Simulation summary

SOGGA gives MnFe3PtNi in Pmm2 (remark: doubtful; another spin order may be lower) a magnetic moment of 5.69 μB/formula unit.

DFT-HSE06 predicts that grossular (Ca₃Al₂Si₃O₁₂) has a magnetic moment of 0.00 μB/formula unit.

r2SCAN+D3 predicts that Na₃VO₄ in I4̄2m, No. 121 has a magnetic moment of 0.00 μB/formula unit.

DFT-r2SCAN predicts that SnV2O7 in Pa-3 has a magnetic moment of 0.00 μB/formula unit.

DFT-r2SCAN gives Ti₂BO in I4₁/amd, No. 141 (remark: the magnetic order is undecided) a magnetic moment of 0.00 μB/formula unit.

DFT-HSE06 predicts that RbClO4 in I41/amd has a magnetic moment of 0.00 μB/formula unit.

DFT-r2SCAN gives Th₄Cr₂Ni₂Si₆CSe₂ in I4/mmm, No. 139 (remark: the magnetic order is undecided) a magnetic moment of 3.21 μB/formula unit.

optB88-vdW predicts that pilsenite (Bi₄Te₃) has a magnetic moment of 0.00 μB/formula unit.

DFT-r2SCAN predicts that Sc₂Fe₃Rh in R3̄m, No. 166 has a magnetic moment of 6.60 μB/formula unit.

r2SCAN+U predicts that Li₂VO(PO₄) in C2/c, No. 15 has a magnetic moment of 0.00 μB/formula unit.

r2SCAN+rVV10 predicts that Co₃RhTe₈ in C2/m, No. 12 has a magnetic moment of 0.00 μB/formula unit.

DFT-PBEsol gives ZnCuAl₄O₈ in F4̄3m, No. 216 (remark: another spin order may be lower) a magnetic moment of 1.00 μB/formula unit.

DFT-HSE06 predicts that L12 Ni₃Mn in Pm3̄m, No. 221 has a magnetic moment of 5.88 μB/formula unit.

DFT-PBEsol predicts that CuAlCr₄S₈ in F4̄3m, No. 216 (remark: other calculations of this phase find no net moment) has a magnetic moment of 11.99 μB/formula unit.

MVS gives RuCoCuAl in P4mm, No. 99 (remark: another spin order may be lower) a magnetic moment of 2.21 μB/formula unit.

DFT-r2SCAN predicts that V₅Ru₄Pt in P4/mmm, No. 123 has a magnetic moment of 0.96 μB/formula unit.